Calculated properties

r2SCAN run on tetragonal Y2Pt4ZnAl3 (P-4m2, No. 115) finished: mean Bader charge (Y) = 1.83 e, mean Bader charge (Pt) = -2.37 e, mean Bader charge (Zn) = 0.23 e, mean Bader charge (Al) = 1.86 e